{"formula": "tetragonal Co₂CuAl₄ intermetallic", "sg": "No. 139", "xc": "OFR2", "cell volume per atom [Å^3/atom]": 13}
{"formula": "La2Cu4Ge3As", "sg": "P4mm", "xc": "r²SCAN", "As 4p electron count per atom (filled states)": 3.8, "occupied As 4p band centre relative to EF [eV]": -4.09}
{"formula": "hexagonal TaSi₂", "xc": "HSE", "N(E) within ~0.4 eV of EF [states/eV per atom]": 0.259}
{"formula": "monoclinic Rb₂Sc₂NpSe₆ (rubidium scandium neptunium selenide)", "sg": "No. 12", "xc": "r2SCAN+rVV10", "effective hole mass parallel to b [mₑ]": 3.1, "mh* along a [mₑ]": 5.1}
{"formula": "LaGa3Al2", "sg": "P-3m1", "xc": "WC", "ΔHf [eV atom⁻¹]": -0.4}
{"formula": "Sr4N2S", "sg": "Cmcm", "xc": "r²SCAN", "⟨ħω_LO⟩ [meV]": 37}
{"formula": "orthorhombic Sr₂ScInS₅ (strontium scandium indium sulfide)", "sg": "No. 36", "case": "conduction-band electrons", "xc": "r2SCAN+SOC", "maximum PF/τ at 300 K [×10¹⁰ W/(m K² s)]": 4.6, "maximum PF/τ at 600 K [×10¹⁰ W/(m K² s)]": 12, "maximum PF/τ at 900 K [×10¹⁰ W/(m K² s)]": 18}
{"formula": "cubic Sc₂AgSn intermetallic", "sg": "No. 225", "xc": "r²SCAN", "mass per unit volume [g/cm^3]": 6.207, "mean distance to the closest neighbouring atom [Å]": 3.018, "length of lattice vector a [Å]": 6.971, "⟨dNN⟩ (Sc site, 8-fold coordination) [Å]": 3.018}